At the HSE06 level, Ba₂CrTaO₆ (barium chromium tantalum oxide) (No. 225) shows a size of the largest magnetic moment inside any chromium atomic sphere of 2.47 μ_B.
At the r2SCAN+SOC level, In₅S₅Br (No. 31) shows an intrinsic Seebeck coefficient at 900 K of -130 μV K⁻¹.
At the r2SCAN+SOC level, electron transport in xenotime-type holmium orthoarsenate shows a maximum PF/τ at 300 K of 2.8 ×10¹⁰ W/(m K² s), a maximum PF/τ at 600 K of 7.6 ×10¹⁰ W/(m K² s) and a maximum PF/τ at 900 K of 14 ×10¹⁰ W/(m K² s).
At the r2SCAN+rVV10 level, Ca₄PbTe₅ (calcium lead telluride) (No. 87) shows a K0 of 42 GPa.
According to r2SCAN, Sr₂CaRhO₆ (strontium calcium rhodium oxide) (No. 14) has an average on-site IFC (Sr) of 94 N/m, an average on-site IFC (Ca) of 169 N/m, an average on-site IFC (Rh) of 603 N/m and an average on-site IFC (O) of 165 N/m.
According to r2SCAN, AlMgON (No. 29) has an average volume per atom of 11.1 Å³ per atom.
According to r2SCAN, HfTi₅C₅ (hafnium titanium carbide) (No. 12) has an interband contribution to ε2 at 3 eV of 13 and an interband contribution to ε2 at 5 eV of 9.9.
According to AMSET without the carriers' screening of phonons (r2SCAN's bands fitted to HSE06's, with spin-orbit coupling), AgZn₂InTe₄ (silver zinc indium telluride) (No. 82) (temperature: 600, bands: hse06, carriers: electrons, doping: 19) has a thermoelectric power from AMSET for 10¹⁹ electrons/cm³ at 600 K of -148 μV K⁻¹, an n-type PF_max at 600 K calculated with AMSET of 6.8 μW/(cm K²), a maximum n-type power factor along the best axis at 600 K (AMSET) of 7.8 μW/(cm K²), an AMSET n-type PF_best/PF_worst at 600 K and the optimal doping for the best axis of 1.5 and a peak n-type ZT at 600 K with an assumed lattice thermal conductivity of 0.29.
At the r2SCAN+U level, Na₄NiO₃ (sodium nickel oxide) (No. 9) shows a shear modulus of elasticity of 20 GPa and an E-modulus of 54 GPa.
At the HSE06 level, AuBiTe (gold bismuth telluride) (No. 15) (+2.4% (001) biaxial strain) shows a perpendicular strain ε⊥ along the (001) normal of -0.606 %.
At the r2SCAN and r2SCAN+rVV10 level, HgCd2S3 (Cc) (remark: signs depend on the cell's orientation) shows an ionic Pockels coefficient r33 of 4.36 pm/V, an ionic Pockels coefficient r21 of 2.81 pm/V, an ionic Pockels coefficient r62 of 2.42 pm/V, an ionic Pockels coefficient r11 of -2.17 pm/V, an ionic Pockels coefficient r23 of -2.31 pm/V and an ionic Pockels coefficient r51 of -1.84 pm/V.
At the r2SCAN level, the (101) surface of Mo₃Al₄Si₂ (molybdenum aluminum silicide) (No. 5) shows a surface energy γ of 2.10 J m⁻².
At the SevenNet-l3i5 (machine-learned potential) level, the Sc-Au-Tl-Cd compound Sc₄Au₂TlCd (No. 123) (1/1 superlattice) shows a formation energy per atom of -0.55 eV atom⁻¹.
According to r2SCAN, the Mo-Mn-Fe compound Mo₂Mn₃Fe (No. 194) has an unsigned quadrupole coupling constant (QCC) of Mn of 17.0 MHz, a highest NQR transition frequency for Mn of 5.11 MHz, a Fe-site Vzz of -3.85 ×10²¹ V/m² and an EFG asymmetry parameter η at the Fe site of 0.27.
According to r2SCAN+rVV10 shifted to the HSE06 gap, SrPbTe2 (P4/mmm) has a calculated onset–gap separation (E_onset − E_gap) of 0.14 eV, a direct absorption onset at α = 10 μm⁻¹ of 1.97 eV, a 589 nm absorption coefficient due to k-conserving transitions of 22 per μm and a maximum theoretical PV efficiency for a 0.5-micrometer-thick absorber (direct absorption only) of 27.3 %.
According to r2SCAN+U, MoO₅P (No. 43) has an E_hull of 80 meV/atom and a ρ_calc of 3.88 g/cm³. Measurements on MoO5P (P4/n) find a density of 4.19 g/cm³ (single crystal, X-ray density, X-ray diffraction).
According to r2SCAN+rVV10, Sr₂CeNpP₄ (strontium cerium neptunium phosphide) (No. 10) has a Bader volume averaged over Sr sites of 19.3 Å^3, a Bader volume averaged over Ce sites of 19.9 Å^3, a Bader volume averaged over Np sites of 20.9 Å^3 and a Bader volume averaged over P sites of 32.4 Å^3.
According to r2SCAN+SOC, electron transport in cubic perovskite barium titanium oxide has a maximum PF/τ at 300 K of 28 ×10¹⁰ W/(m K² s), a maximum PF/τ at 600 K of 70 ×10¹⁰ W/(m K² s) and a maximum PF/τ at 900 K of 110 ×10¹⁰ W/(m K² s).
At the r2SCAN level, SmVO4 (I41/amd) shows a V-site Vzz of -4.19 ×10²¹ V/m², an EFG asymmetry parameter η at the V site of 0.00, an unsigned quadrupole coupling constant (QCC) of V of 5.27 MHz, a highest NQR transition frequency for V of 1.13 MHz, an O-site Vzz of 1.95 ×10²¹ V/m² and an EFG asymmetry parameter η at the O site of 0.62.
At the r2SCAN+U+rVV10 level, MoAs₂O₇ (No. 14) shows a band-gap shift per unit pressure of -14.5 meV/GPa, a calculated slope of Eg versus the natural logarithm of volume of 0.43 eV, a calculated V(∂Eg^dir/∂V) of 1.68 eV and a bulk modulus −V(∂P/∂V) of 29.4 GPa.
At the r2SCAN+U level, Sr₃Fe₂TcO₉ (strontium iron technetium oxide) (No. 12) shows a density of states at the Fermi energy of 0.20 per eV per atom.
According to r2SCAN+rVV10, Pd(111) on a trigonal GeO₂(10-11) substrate has a shortest distance across the interface of 2.14 Å.
At the r2SCAN level, Ti₂Rh₆H (titanium rhodium hydride) (No. 225) shows a reflectivity at 450 nm of 73 %, a reflectivity at 550 nm of 65 %, a reflectivity at 633 nm of 68 % and a reflectivity at 650 nm of 68 %.
At the an optimally tuned hybrid with spin-orbit coupling level, KSb (potassium antimonide) (No. 14) shows a calculated energy band gap of 1.39 eV. In experiments on it, the band gap is 0.9 eV.